DFT results

compound, space group, method, result
VAu, "P4/mmm, no. 123", r2SCAN meta-GGA, volume of the conventional unit cell 31.82 Å³; number of formula units Z 1
Ni3Bi2Se2, "C2/m, no. 12", r2SCAN+rVV10, volume of the conventional unit cell (28 atoms) 535.4 Å³
Sn2Sc2Te5, "P-3m1, no. 164", DFT-LDA, volume of the conventional unit cell 263.5 Å³; number of atoms in the cell 9
YAuCuIn, Imm2, HSE06 hybrid DFT, volume of the conventional unit cell 158.1 Å³; number of atoms in the cell 8
Mg3Cd, Pm-3m, PBE+U, volume of the conventional unit cell 88.54 Å³; number of formula units Z 1
zinc-blende ZnS, F-43m, r2SCAN meta-GGA, volume of the conventional unit cell (8 atoms) 156.5 Å³
copper ditelluride, "P-3m1, no. 164", r2SCAN+rVV10, volume of the conventional unit cell (Z = 1) 69.75 Å³
BaGaCr2O8, "P-3, no. 147", r2SCAN+U, volume of the conventional unit cell (12 atoms) 169.4 Å³
VMo2S4, "C2/m, no. 12", r2SCAN meta-GGA, volume of the conventional unit cell 231.4 Å³; number of atoms in the cell 14; volume per atom 16.53 Å³
ScGaN2, "P2/m, no. 10", PET-OMAD-S (machine-learned potential), volume of the conventional unit cell 165.3 Å³; number of formula units Z 4; volume per atom 10.33 Å³
GeSi5C6, "C222, no. 21", DFT-LDA, volume of the conventional unit cell (24 atoms) 248.9 Å³
Cd3CaO4, "Cmmm, no. 65", r2SCAN meta-GGA, volume of the conventional unit cell 213.1 Å³; number of formula units Z 2
PtCu4Ga, "P-3m1, no. 164", r2SCAN meta-GGA, volume of the conventional unit cell (Z = 1) 76.05 Å³; volume per atom 12.67 Å³
K3Rb3Bi2, "P-6m2, no. 187", r2SCAN meta-GGA, volume of the conventional unit cell 389.5 Å³; number of formula units Z 1
Ge7Si, "P3m1, no. 156", r2SCAN meta-GGA, volume of the conventional unit cell 180.0 Å³; number of atoms in the cell 8
B2NP, "P-6m2, no. 187", rev-vdW-DF2, volume of the conventional unit cell 49.01 Å³; number of atoms in the cell 4
CsLuSSe, "R3m, no. 160", PET-OMAD-S (machine-learned potential), "volume of the conventional unit cell (hexagonal axes, Z = 3) 340.9 Å³"
PbWF6, "P312, no. 149", r2SCAN+SOC, volume of the conventional unit cell (8 atoms) 137.2 Å³
stishovite (silicon(IV) oxide), -, r2SCAN+rVV10, volume of the conventional unit cell 46.50 Å³; number of formula units Z 2
Cs2TlCl3, "Immm, no. 71", DFT-LDA, volume of the conventional unit cell (Z = 2) 426.9 Å³
In2GaSbAs2, "P3m1, no. 156", DFT (PBEsol), volume of the conventional unit cell 170.9 Å³; number of atoms in the cell 6; volume per atom 28.49 Å³
CuSnGeTe3, "P21/m, no. 11", r2SCAN+rVV10, volume of the conventional unit cell 325.2 Å³; number of atoms in the cell 12; volume per atom 27.10 Å³
HgZnSnSeS3, P1, DFT (PBEsol), volume of the conventional unit cell (7 atoms) 171.7 Å³
CoPdSb2, P-3m1, r2SCAN meta-GGA, volume of the conventional unit cell (Z = 1) 74.12 Å³